DFT results

[WC] dithallium selenide (Tl₂Se) (space group P3̄m1): unit cell volume (3 atoms) = 94.11 Å³
[MACE-MPA-0 (machine-learned potential)] CoZnO₂ (space group P3m1) (remark: not the ground state): unit cell volume = 49.49 Å³, number of formula units Z = 1, volume per atom = 12.37 Å³
[AM05] TiAu₂Cu (space group P4/mmm): unit cell volume = 60.75 Å³, number of formula units Z = 1
[DFT-r2SCAN] Sr₂AuH₂I (space group P4mm): unit cell volume (6 atoms) = 140.6 Å³, volume per atom = 23.43 Å³
[r2SCAN+U] Ge₂VO₆ (space group P4₂/mnm): unit cell volume = 170.6 Å³, number of formula units Z = 2, volume per atom = 9.480 Å³
[r2SCAN+D3(BJ)-ATM+SOC] thallium thiogallate (TlGaS₂) (space group P6̄m2): unit cell volume = 196.5 Å³, number of atoms in the cell = 8, volume per atom = 24.57 Å³
[DFT-HSE06] Cd₃Cu (space group Pmm2): unit cell volume = 75.99 Å³, number of formula units Z = 1
[HSE12s] SrMgCu2Cd2 (space group P-3m1): unit cell volume = 138.2 Å³, number of atoms in the cell = 6
[r2SCAN+rVV10] ZnIr₂S₄ (space group Fd3̄m): unit cell volume (Z = 8) = 988.4 Å³
[r2SCAN+D4] α′-Ag₃In (space group Pm3̄m): unit cell volume (Z = 1) = 72.39 Å³
[PET-MAD-S 1.6 (machine-learned potential)] FeB-type hafnium monosilicide: unit cell volume (Z = 4) = 135.5 Å³, volume per atom = 16.94 Å³
[DFT-r2SCAN] CaLaMg₂Ni (space group P4/mmm): unit cell volume = 137.2 Å³, number of formula units Z = 1
[DFT-PBE] Zr₂Ti₃N₅ (space group C2/m): unit cell volume (20 atoms) = 213.5 Å³
[DFT-r2SCAN] lithium metaantimonate (LiSbO₃) (space group Fddd): unit cell volume (80 atoms) = 925.6 Å³
[HISS] Mg5Ir6Al (space group Immm): unit cell volume = 341.9 Å³, number of formula units Z = 2
[DFT-PBEsol] CoPtPdNi₅ (space group P4/mmm): unit cell volume (8 atoms) = 92.91 Å³, volume per atom = 11.61 Å³
[PET-OMat-S (machine-learned potential)] CoBi (space group P6₃/mmc): unit cell volume = 75.92 Å³, number of atoms in the cell = 4
[DFT-PBEsol] MgSiAsP (space group I2₁2₁2₁): unit cell volume (Z = 4) = 351.1 Å³, volume per atom = 21.94 Å³
[r2SCAN+rVV10] LiZrSb (space group P4/nmm): unit cell volume = 120.5 Å³, number of atoms in the cell = 6
[DFT-HSE06] Ca2Ni4AgSn3 (space group P-4m2): unit cell volume (10 atoms) = 194.5 Å³
[DFT-PBEsol] CaGa₂ (space group P6₃/mmc): unit cell volume = 122.5 Å³, number of formula units Z = 2, volume per atom = 20.41 Å³
[DFT-r2SCAN] CeAuOS (space group Cmme): unit cell volume (16 atoms) = 299.7 Å³, volume per atom = 18.73 Å³
[DFT-HSE06] Pb₃Sn₃Se₂Te₄ (space group C2/m): unit cell volume (24 atoms) = 762.3 Å³
[PET-OMat-S+D3(BJ) (machine-learned potential)] BiSb₃Te₆ (space group Pm): unit cell volume = 324.5 Å³, number of formula units Z = 1